Calculated properties

Q: What does r2SCAN meta-GGA give for GdCoAl4Si2 [P4/mmm]?
A: The E above hull is 14 meV atom⁻¹, the cohesive energy (E_coh) is 4.48 eV/atom, the D(E_F) is 0.21 per eV per atom, the bare Sommerfeld coefficient is 3.92 mJ/(mol K²) and the mass density is 4.72 g cm⁻³.